Calculated properties

Within DFT-r2SCAN, monoclinic WRuN (space group P2/m) is found to have a mean Ru-site bond distance (CN = 3) of 2.216 angstrom.